Computed values

Pa3Sb4 (I-43d)
functional: r²SCAN+rVV10
site moments (Pa): 0.85 μB
site moments (Sb): -0.06 μB

Hf3TiC4 (Cmmm)
functional: r2SCAN meta-GGA
mean Bader basin volume (Hf): 10.9 Å³
mean Bader basin volume (Ti): 8.4 Å³
mean Bader basin volume (C): 13.6 Å³